Simulation summary

Y-Pd-Ga compound YPdGa3 [Pnma, orthorhombic] | DFT-r2SCAN | unit cell volume (Z = 4): 370.6 Å³
Zn6Cd4TeS3Se6 [Pm, monoclinic] | DFT-r2SCAN | unit cell volume: 492.8 Å³ | number of atoms in the cell: 20
InGaAs2 [P3m1] | MACE-MPA-0 (machine-learned potential) | unit cell volume: 107.6 Å³ | number of atoms in the cell: 4
ScSbSTe2 [Cm] | DFT-PBEsol | unit cell volume (20 atoms): 551.3 Å³
Al7PSb6 [I-4m2, tetragonal] | SOGGA11 | unit cell volume: 782.8 Å³ | number of formula units Z: 2 | volume per atom: 27.96 Å³
SrCaIr4In4 [Cmmm] | DFT-r2SCAN | unit cell volume: 443.0 Å³ | number of atoms in the cell: 20
thallium palladium bromide (Tl2PdBr6) [R-3, rhombohedral] | r2SCAN+rVV10 | unit cell volume (hexagonal axes): 784.9 Å³ | number of formula units Z: 3
Sc-Pt-Zn-Ga compound ScPt4ZnGa2 [P4/mmm, tetragonal] | DFT-r2SCAN | unit cell volume: 122.2 Å³ | number of atoms in the cell: 8